First-principles data

| compound | symmetry | case | theory | remark | result |
|---|---|---|---|---|---|
| Ca₅Si₂N₆ | C2/m, No. 12 | Nᵢ center | r2SCAN with HSE06 band edges | further charges may be stable | charge-state transition level (1−/3−) referenced to the VBM 2.16 eV; charge-state transition level (1−/3−) under the CBM 1.56 eV |
| Cs₃HgH₅ | I4/mcm, No. 140 | - | r2SCAN | - | closest Hg–H contact distance 1.80 Å; closest Cs–H contact distance 3.08 Å |
| Ba2AuSb | P4/mmm | - | PBEsol | - | elastic stiffness coefficient c13 27.15 GPa; elastic stiffness coefficient c33 58.95 GPa; elastic stiffness coefficient c44 19.71 GPa; Drude plasma energy ħω_p averaged over directions 2.752 eV; unscreened plasma energy in the basal plane 1.882 eV; intraband plasma frequency ωp (E ∥ c) 3.954 eV |
| TaPt₂S₄Te₂ | C2/m, No. 12 | +1.5% equibiaxial strain in (001) | PBEsol | - | mean atomic volume 22.4 Å^3/atom |